When Au3Ba6F [Cmc21] is calculated with r2SCAN, the dNN(Ba–F) is 2.64 Å and the dNN(Ba–Au) is 3.28 Å.
When NaSbBr2F4 [P42/m] is calculated with r2SCAN, the dNN(Sb–F) is 1.93 Å, the dNN(Na–F) is 2.31 Å and the dNN(Sb–Br) is 2.48 Å.
When Rh9TaSc2 [P4/mmm] is calculated with r2SCAN, the NN Rh–Rh separation is 2.70 Å, the dNN(Ta–Rh) is 2.70 Å and the dNN(Sc–Rh) is 2.75 Å.
We ran r2SCAN on Ta2TiB6 [P6/mmm] and found that its NN B–B separation is 1.76 Å, its dNN(Ti–B) is 2.40 Å and its dNN(Ta–B) is 2.42 Å.
When Ca2AuGeSi2 [Fmmm] is calculated with r2SCAN, the NN Si–Si separation is 2.31 Å, the dNN(Ge–Si) is 2.38 Å, the dNN(Au–Si) is 2.39 Å and the dNN(Ca–Ge) is 3.18 Å.
When BaCa2CdBr8 [P2/m] is calculated with r2SCAN+rVV10, the dNN(Cd–Br) is 2.76 Å, the dNN(Ca–Br) is 2.89 Å and the dNN(Ba–Br) is 3.16 Å.
When TaNa3SeS3 [R3m] is calculated with r2SCAN+rVV10, the dNN(Ta–S) is 2.28 Å, the dNN(Ta–Se) is 2.41 Å and the dNN(Na–S) is 2.79 Å.
We ran r2SCAN on CuTcF7 [C2/c] and found that its dNN(Tc–F) is 1.83 Å and its dNN(Cu–F) is 1.85 Å.
When AlTlTe2 [C2/m] is calculated with r2SCAN+rVV10, the dNN(Al–Te) is 2.63 Å and the dNN(Tl–Te) is 3.39 Å.
We ran r2SCAN on Sn6SiO8 [F-43m] and found that its dNN(Si–O) is 1.65 Å and its dNN(Sn–O) is 2.08 Å.
When GaMnCrNb [F-43m] is calculated with r2SCAN, the dNN(Cr–Ga) is 2.62 Å, the dNN(Mn–Ga) is 2.62 Å and the dNN(Nb–Cr) is 2.62 Å.
When Al3Fe6Mn [P21/m] is calculated with r2SCAN, the NN Fe–Fe separation is 2.41 Å, the dNN(Fe–Al) is 2.47 Å and the dNN(Mn–Al) is 2.52 Å.
We ran r2SCAN on InAg3Sc [Cmcm] and found that its NN Ag–Ag separation is 2.83 Å, its dNN(Sc–Ag) is 2.89 Å and its dNN(Ag–In) is 2.91 Å.
We ran r2SCAN on GaPt2La2 [Cmmm] and found that its dNN(Pt–Ga) is 2.63 Å and its dNN(La–Pt) is 2.98 Å.
We ran r2SCAN+U on ThMn2O6 [C2/m] and found that its dNN(Mn–O) is 1.84 Å and its dNN(Th–O) is 2.32 Å.
We ran r2SCAN+rVV10 on PmCsGeBr6 [P312] and found that its dNN(Ge–Br) is 2.80 Å, its dNN(Pm–Br) is 2.87 Å and its dNN(Cs–Br) is 3.55 Å.